Computed values

## Sr3CoRuO6 in C2/c
PBE+U results
unit cell volume: 609.4 Å³
number of atoms in the cell: 44
volume per atom: 13.85 Å³

## La₃YO₆ in Cm
DFT (LDA) results
cell volume V: 297.8 Å³
number of formula units Z: 2

## ZnTiNb₂O₈ in P4̄m2
DFT-r2SCAN results
conventional cell volume: 151.3 Å³
number of atoms in the cell: 12

## RuAl₅ in P6̄2m
DFT-PBEsol results
volume of the unit cell (6 atoms): 88.00 Å³

## LuAgSe2 in R-3m
DFT-HSE06 results
unit-cell volume (hexagonal axes, Z = 3): 283.8 Å³

## Rb₂CuTaS₄ in Fddd
r²SCAN+rVV10 results
volume of the unit cell: 1758 Å³
number of atoms in the cell: 64

## ordered Zr₀.₅Hf₀.₅Si in Pmmm
DFT-PBEsol results
unit-cell volume (4 atoms): 69.23 Å³

## Ba₇Cd₂Zn₄Hf₄O₂₁ in Cm
DFT-r2SCAN results
unit-cell volume (76 atoms): 1177 Å³

## NaScTi₂O₆ in Pm
DFT-r2SCAN results
cell volume: 416.4 Å³
number of formula units Z: 4
volume per atom: 10.41 Å³

## GaAs in P63/mmc
SevenNet-l3i5 (machine-learned potential) results
unit cell volume: 79.58 Å³
number of atoms in the cell: 4

## IrNb₁₅N₂₀ in Cm
DFT-r2SCAN results
unit-cell volume: 808.6 Å³
number of atoms in the cell: 72

## Hg₂PtCu₃ in P3̄m1
DFT-PBEsol results
volume of the unit cell (6 atoms): 88.41 Å³
volume per atom: 14.73 Å³

## HfTaNb₂N₄ in P4mm
r²SCAN+SOC results
unit cell volume: 87.40 Å³
number of atoms in the cell: 8

## LiGe2N3 in Imm2
DFT-HSE06 results
cell volume V: 131.3 Å³
number of atoms in the cell: 12

## FeHfZrS₅ in P2₁/m
r²SCAN+rVV10 results
unit-cell volume (32 atoms): 655.0 Å³
volume per atom: 20.47 Å³

## Ge₅B₂O₁₃ in C2
DFT-PBE results
volume of the unit cell (Z = 2): 1156 Å³
volume per atom: 28.89 Å³

## Heusler Rh₂CuSn
DFT-r2SCAN results
cell volume V (Z = 4): 234.0 Å³
volume per atom: 14.63 Å³

## Nb₂CN in Cmmm
DFT-PBEsol results
cell volume: 257.3 Å³
number of formula units Z: 6

## Rh4CoAl3 in P3m1
PET-OMat-S (machine-learned potential) results
volume of the conventional unit cell (Z = 1): 110.1 Å³

## Cu₂ZnWO₅ in P4/n
DFT-r2SCAN results
volume of the unit cell: 225.5 Å³
number of formula units Z: 2

## RbPbTlBr₆ in P312
PET-OMAD-S (machine-learned potential) results
volume of the conventional unit cell (9 atoms): 352.6 Å³
volume per atom: 39.18 Å³

## RbK₂PtO₂ in Pnnm
DFT-r2SCAN results
unit cell volume (12 atoms): 278.2 Å³

## CaCo₂Si₂ in I4/mmm
DFT (LDA) results
unit cell volume: 141.6 Å³
number of formula units Z: 2

## Rb2PdF3Br in Amm2
DFT-PBEsol results
cell volume: 314.0 Å³
number of atoms in the cell: 14